* B1 Ge3 Hf5 (P6<sub>3</sub>/mcm): r²SCAN formation energy -0.80 eV/atom
* NiAs-type magnesium polonide: r²SCAN formation energy -0.72 eV/atom